Simulation summary

dhcp La (space group P6₃/mmc); LDA; volume of the conventional unit cell: 131.2 Å³; number of atoms in the cell: 4
CoAgCu₂ (space group P4/mmm); PET-OMat-S (machine-learned potential); unit-cell volume (Z = 1): 52.53 Å³
Cu₃Sb (space group R3̄m); PBEsol; cell volume V (hexagonal axes): 170.1 Å³; number of atoms in the cell: 12
Pb₂V₂O₅(SeO₃)₂ (space group P1̄); vdW-DF2; conventional cell volume (34 atoms): 522.6 Å³